First-principles data

C22H34O4 (P-1)
functional: r²SCAN+rVV10
energy above the ground-state hull: 139 meV per atom
cohesion energy: 4.55 eV per atom
theoretical density: 1.32 g/cc

PdSeO3 (C2/m), at 300 K
functional: r²SCAN+rVV10
median speed of heat-carrying phonons along the highest-κ direction: 2.0 km/s
median lifetime of the phonons responsible for heat conduction along the easiest heat-flow direction: 7.0 ps

barium lead arsenide BaPb2As2 (R-3m)
functional: r²SCAN+rVV10
interband ε2 at 0.5 eV: 1.7
interband ε2 at 0.75 eV: 2.0
interband ε2 at 1 eV: 1.9
interband ε2 at 1.25 eV: 4.3
interband ε2 at 1.5 eV: 7.6
interband ε2 at 2 eV: 11

skutterudite cobalt triphosphide
functional: B3LYP
E_form: -0.38 eV per atom
lab value: formation enthalpy = -204.6 kJ/mol, or -0.5301 eV/atom (298 K)